* Pd4PtSb2 [P4/mmm]: r²SCAN E_above_hull 70 meV/atom, cohesive energy 4.24 eV/atom, total DOS at the Fermi energy 0.56 per eV per atom, bare Sommerfeld coefficient 9.24 mJ/(mol K²), ρ 11.67 g cm⁻³, heat of formation with spin-orbit effects included -0.338 eV/atom
* NiIr4Ga3 [I4/mmm]: r²SCAN E_above_hull 4 meV/atom, cohesive energy 5.55 eV/atom, total DOS at the Fermi energy 0.27 per eV per atom, bare Sommerfeld coefficient 5.04 mJ/(mol K²), ρ 15.92 g cm⁻³, heat of formation with spin-orbit effects included -0.319 eV/atom
* Mg2Rh5AuB2 [P4/mbm]: r²SCAN E_above_hull 0.0 meV/atom, cohesive energy 5.12 eV/atom, total DOS at the Fermi energy 0.40 per eV per atom, bare Sommerfeld coefficient 9.4 mJ/(mol K²), ρ 9.68 g cm⁻³, heat of formation with spin-orbit effects included -0.483 eV/atom
* V₃Mn₂Al₂ [#166]: r²SCAN cohesive energy 4.27 eV/atom, total DOS at the Fermi energy 0.22 per eV per atom, bare Sommerfeld coefficient 3.64 mJ/(mol K²), ρ 5.51 g cm⁻³